Calculated properties

AuYTe2 (gold yttrium telluride) (space group R3m, rhombohedral) by PW91 → volume of the unit cell (hexagonal axes) 436.6 Å³, number of atoms in the cell 12
Mg6SeSTe4 (space group P3, trigonal) by DFT-r2SCAN → volume of the unit cell 363.4 Å³, number of formula units Z 1, volume per atom 30.28 Å³
intermetallic FePd12Al3 (space group P4/mmm, tetragonal) by DFT-r2SCAN → volume of the unit cell (Z = 1) 231.7 Å³, volume per atom 14.48 Å³
Zn5S2SeTe2 (space group C2/m, monoclinic) by DFT-r2SCAN → volume of the unit cell (20 atoms) 402.7 Å³
Mn5Al2B2 (manganese aluminum boride) (space group Cmce, orthorhombic) by DFT-r2SCAN → volume of the unit cell (Z = 4) 410.8 Å³, volume per atom 11.41 Å³
intermetallic Li2PbSn (space group F-43m, cubic) by SevenNet-0 (machine-learned potential) → volume of the unit cell 385.4 Å³, number of formula units Z 4
Mg2Ge2P3Sb (space group C2) by DFT-HSE06 → volume of the unit cell 383.1 Å³, number of formula units Z 2, volume per atom 23.94 Å³
N4S4O3 (space group Fmm2, orthorhombic) by r²SCAN+D4 → volume of the unit cell 743.2 Å³, number of atoms in the cell 44, volume per atom 16.89 Å³
CdZnO2 (cadmium zinc oxide) (space group P-4m2, tetragonal) by DFT-PBE → volume of the unit cell 57.98 Å³, number of formula units Z 1
γ-Sr2GeSe4 by DFT-PBEsol → volume of the unit cell 789.1 Å³, number of atoms in the cell 28, volume per atom 28.18 Å³
intermetallic Fe3Ir (space group Fm-3m, cubic) by DFT-r2SCAN → volume of the unit cell 203.5 Å³, number of atoms in the cell 16
Ni9Ga2Sb (nickel gallium antimonide) (space group P4/mmm, tetragonal) by DFT-r2SCAN → volume of the unit cell (Z = 1) 138.7 Å³, volume per atom 11.56 Å³